CuAg2VS3Se (space group Cm) by HSE06 hybrid DFT → cell volume V 408.5 Å³, number of atoms in the cell 16, volume per atom 25.53 Å³
Mo2PtRh (space group Cmmm) by HSE06 hybrid DFT → unit cell volume 116.6 Å³, number of atoms in the cell 8
URe2 (space group Fd-3m) by PET-OMat-S (machine-learned potential) → unit cell volume (Z = 8) 440.6 Å³, volume per atom 18.36 Å³
La4Au (space group I4/m) by GGA-PBEsol → unit cell volume 308.6 Å³, number of formula units Z 2
ZrTe2O6 (space group P-3m1) by SCAN+rVV10 → unit-cell volume (Z = 1) 149.2 Å³, volume per atom 16.57 Å³
W2Si (space group Ibam) by r2SCAN meta-GGA → unit cell volume (12 atoms) 173.2 Å³
BaCu2BP (space group I4mm) by HISS → volume of the unit cell 177.5 Å³, number of formula units Z 2
MgZnSiSe4 (space group C2/m) by SevenNet-0 (machine-learned potential) → volume of the conventional unit cell 686.6 Å³, number of formula units Z 4, volume per atom 24.52 Å³
Cs3Rb (space group Fm-3m) by GGA-PBEsol → unit-cell volume 1626 Å³, number of formula units Z 4, volume per atom 101.6 Å³
ScInCr2O8 (space group P-3m1) by r2SCAN meta-GGA → unit cell volume (12 atoms) 191.4 Å³
Ni8CuAu2 (space group C2/m) by PET-OMat-S (machine-learned potential) → unit cell volume (22 atoms) 267.9 Å³
CaMg (space group Cmmm) by DFT-LDA → volume of the unit cell (Z = 2) 114.9 Å³, volume per atom 28.73 Å³
Ba2RuO5 (space group I4mm) by r2SCAN meta-GGA → cell volume V (Z = 2) 278.9 Å³
Ta6Mo2W3Co (space group Immm) by HSE12 → cell volume V (Z = 2) 390.8 Å³
Ir3Si2 (space group Pnma) by r2SCAN meta-GGA → volume of the conventional unit cell 294.0 Å³, number of atoms in the cell 20
AgRhTe4 (space group Cmcm) by r2SCAN+rVV10 → conventional cell volume 624.0 Å³, number of atoms in the cell 24